DFT results

We ran PET-OMAD, quasi-harmonic to first order (on a structure that the potential relaxed and DFT didn't) on MgNb2S4 (Pm) and found that its direction-averaged linear CTE at 300 K (MLIP) is 10.5 ppm/°C, its average linear CTE (300–1000 K, MLIP) is 11.6 ppm/°C and its mean Grüneisen constant at 300 K using a machine-learned force field is 1.25.
We ran a learned potential, quasi-harmonic to first order, on a structure that the potential relaxed and DFT didn't on SnCaN₂ (No. 33) and found that its direction-averaged linear CTE at 300 K (MLIP) is 4.4 ppm/°C, its average linear CTE (300–1000 K, MLIP) is 5.8 ppm/°C, its mean Grüneisen constant at 300 K using a machine-learned force field is 0.58, its constant-volume temperature derivative of pressure at 300 K from a machine-learned force field is 1.13 MPa/K, its linear thermal expansion coefficient along the a axis at 300 K from a machine-learning potential is -0.6 ppm/°C and its linear thermal expansion coefficient along the b axis at 300 K from a machine-learned potential is 7.1 ppm/°C.
When Tb<sub>2</sub>RhSi<sub>3</sub> (No. 69) is calculated with a learned potential, quasi-harmonic to first order, on a structure that the potential relaxed and DFT didn't, the direction-averaged linear CTE at 300 K (MLIP) is 8.2 ppm/°C, the average linear CTE (300–1000 K, MLIP) is 8.8 ppm/°C, the mean Grüneisen constant at 300 K using a machine-learned force field is 1.39, the constant-volume temperature derivative of pressure at 300 K from a machine-learned force field is 2.72 MPa/K, the linear thermal expansion coefficient along the a axis at 300 K from a machine-learning potential is 6.6 ppm/°C and the linear thermal expansion coefficient along the b axis at 300 K from a machine-learned potential is 6.5 ppm/°C.
When Al<sub>3</sub>Ge<sub>5</sub>Si<sub>2</sub>As<sub>2</sub> (No. 115) is calculated with a learned potential, quasi-harmonic to first order, on a structure that the potential relaxed and DFT didn't, the direction-averaged linear CTE at 300 K (MLIP) is 4.1 ppm/°C, the average linear CTE (300–1000 K, MLIP) is 4.8 ppm/°C, the mean Grüneisen constant at 300 K using a machine-learned force field is 0.57, the constant-volume temperature derivative of pressure at 300 K from a machine-learned force field is 0.94 MPa/K, the linear thermal expansion coefficient along the a axis at 300 K from a machine-learning potential is 4.2 ppm/°C and the linear thermal expansion coefficient along the b axis at 300 K from a machine-learned potential is 4.2 ppm/°C.
When Li4PtH2F2 (I4/mmm) is calculated with PET-OMAD, quasi-harmonic to first order (on a structure that the potential relaxed and DFT didn't), the direction-averaged linear CTE at 300 K (MLIP) is 50.2 ppm/°C, the linear thermal expansion coefficient along the a axis at 300 K from a machine-learning potential is 50.4 ppm/°C, the linear thermal expansion coefficient along the b axis at 300 K from a machine-learned potential is 50.4 ppm/°C and the coefficient of linear thermal expansion parallel to c at 300 K (machine learning force field) is 49.7 ppm/°C.
We ran a learned potential, quasi-harmonic to first order, on a structure that the potential relaxed and DFT didn't on Nb<sub>3</sub>Co<sub>2</sub>B<sub>6</sub> (No. 12) and found that its direction-averaged linear CTE at 300 K (MLIP) is 5.6 ppm/°C, its average linear CTE (300–1000 K, MLIP) is 7.1 ppm/°C, its mean Grüneisen constant at 300 K using a machine-learned force field is 1.55 and its constant-volume temperature derivative of pressure at 300 K from a machine-learned force field is 4.69 MPa/K.
We ran a learned potential, quasi-harmonic to first order, on a structure that the potential relaxed and DFT didn't on Ba2Pd3Ge5 (Ibam) and found that its direction-averaged linear CTE at 300 K (MLIP) is 15.1 ppm/°C, its mean Grüneisen constant at 300 K using a machine-learned force field is 1.88, its constant-volume temperature derivative of pressure at 300 K from a machine-learned force field is 3.64 MPa/K, its linear thermal expansion coefficient along the a axis at 300 K from a machine-learning potential is 11.8 ppm/°C, its linear thermal expansion coefficient along the b axis at 300 K from a machine-learned potential is 20.0 ppm/°C and its coefficient of linear thermal expansion parallel to c at 300 K (machine learning force field) is 13.6 ppm/°C.
When Hf<sub>6</sub>OsSb<sub>2</sub> (No. 189) is calculated with PET-MAD, quasi-harmonic to first order (on a structure that the potential relaxed and DFT didn't), the direction-averaged linear CTE at 300 K (MLIP) is 8.6 ppm/°C, the linear thermal expansion coefficient along the a axis at 300 K from a machine-learning potential is 1.7 ppm/°C, the linear thermal expansion coefficient along the b axis at 300 K from a machine-learned potential is 1.7 ppm/°C and the coefficient of linear thermal expansion parallel to c at 300 K (machine learning force field) is 22.4 ppm/°C.
When Tb2RuIn (Fm-3m) is calculated with a learned potential, quasi-harmonic to first order, on a structure that the potential relaxed and DFT didn't, the direction-averaged linear CTE at 300 K (MLIP) is 10.6 ppm/°C, the average linear CTE (300–1000 K, MLIP) is 10.7 ppm/°C, the mean Grüneisen constant at 300 K using a machine-learned force field is 1.61, the constant-volume temperature derivative of pressure at 300 K from a machine-learned force field is 2.89 MPa/K, the linear thermal expansion coefficient along the a axis at 300 K from a machine-learning potential is 10.6 ppm/°C and the linear thermal expansion coefficient along the b axis at 300 K from a machine-learned potential is 10.6 ppm/°C.
We ran a learned potential, quasi-harmonic to first order, on a structure that the potential relaxed and DFT didn't on Ir<sub>4</sub>Zn<sub>3</sub>Ge (No. 229) and found that its direction-averaged linear CTE at 300 K (MLIP) is 9.5 ppm/°C, its average linear CTE (300–1000 K, MLIP) is 9.8 ppm/°C, its mean Grüneisen constant at 300 K using a machine-learned force field is 2.28, its constant-volume temperature derivative of pressure at 300 K from a machine-learned force field is 6.60 MPa/K, its linear thermal expansion coefficient along the a axis at 300 K from a machine-learning potential is 9.5 ppm/°C and its linear thermal expansion coefficient along the b axis at 300 K from a machine-learned potential is 9.5 ppm/°C.
We ran a learned potential, quasi-harmonic to first order, on a structure that the potential relaxed and DFT didn't on PrPdCd<sub>2</sub>Zn<sub>2</sub> (No. 38) and found that its direction-averaged linear CTE at 300 K (MLIP) is 16.4 ppm/°C, its mean Grüneisen constant at 300 K using a machine-learned force field is 2.04, its constant-volume temperature derivative of pressure at 300 K from a machine-learned force field is 4.18 MPa/K, its linear thermal expansion coefficient along the a axis at 300 K from a machine-learning potential is 10.9 ppm/°C, its linear thermal expansion coefficient along the b axis at 300 K from a machine-learned potential is 20.9 ppm/°C and its coefficient of linear thermal expansion parallel to c at 300 K (machine learning force field) is 17.3 ppm/°C.
When TaRuSb (No. 216) is calculated with PET-OMAD, quasi-harmonic to first order (on a structure that the potential relaxed and DFT didn't), the direction-averaged linear CTE at 300 K (MLIP) is 7.5 ppm/°C, the average linear CTE (300–1000 K, MLIP) is 7.8 ppm/°C, the mean Grüneisen constant at 300 K using a machine-learned force field is 1.93, the linear thermal expansion coefficient along the a axis at 300 K from a machine-learning potential is 7.5 ppm/°C, the linear thermal expansion coefficient along the b axis at 300 K from a machine-learned potential is 7.5 ppm/°C and the coefficient of linear thermal expansion parallel to c at 300 K (machine learning force field) is 7.5 ppm/°C.
When Li<sub>4</sub>UO<sub>5</sub> (No. 87) is calculated with PET-OMat, quasi-harmonic to first order, on a structure that the potential relaxed and DFT didn't, the direction-averaged linear CTE at 300 K (MLIP) is 24.4 ppm/°C, the linear thermal expansion coefficient along the a axis at 300 K from a machine-learning potential is 32.3 ppm/°C, the linear thermal expansion coefficient along the b axis at 300 K from a machine-learned potential is 32.3 ppm/°C and the coefficient of linear thermal expansion parallel to c at 300 K (machine learning force field) is 8.5 ppm/°C.
When Li<sub>3</sub>NiCoO<sub>5</sub> (No. 12) is calculated with a learned potential, quasi-harmonic to first order, on a structure that the potential relaxed and DFT didn't, the direction-averaged linear CTE at 300 K (MLIP) is 12.9 ppm/°C, the average linear CTE (300–1000 K, MLIP) is 16.0 ppm/°C, the mean Grüneisen constant at 300 K using a machine-learned force field is 1.39 and the constant-volume temperature derivative of pressure at 300 K from a machine-learned force field is 5.12 MPa/K.
We ran a learned potential, quasi-harmonic to first order, on a structure that the potential relaxed and DFT didn't on ScZrGe2 (Cmcm) and found that its direction-averaged linear CTE at 300 K (MLIP) is 9.6 ppm/°C, its average linear CTE (300–1000 K, MLIP) is 10.2 ppm/°C, its mean Grüneisen constant at 300 K using a machine-learned force field is 1.55, its constant-volume temperature derivative of pressure at 300 K from a machine-learned force field is 3.05 MPa/K, its linear thermal expansion coefficient along the a axis at 300 K from a machine-learning potential is 7.5 ppm/°C and its linear thermal expansion coefficient along the b axis at 300 K from a machine-learned potential is 10.0 ppm/°C.
When Tb<sub>2</sub>Pd<sub>2</sub>In (No. 71) is calculated with a learned potential, quasi-harmonic to first order, on a structure that the potential relaxed and DFT didn't, the direction-averaged linear CTE at 300 K (MLIP) is 12.6 ppm/°C, the mean Grüneisen constant at 300 K using a machine-learned force field is 1.96, the constant-volume temperature derivative of pressure at 300 K from a machine-learned force field is 3.66 MPa/K, the linear thermal expansion coefficient along the a axis at 300 K from a machine-learning potential is 1.5 ppm/°C, the linear thermal expansion coefficient along the b axis at 300 K from a machine-learned potential is 28.1 ppm/°C and the coefficient of linear thermal expansion parallel to c at 300 K (machine learning force field) is 8.3 ppm/°C.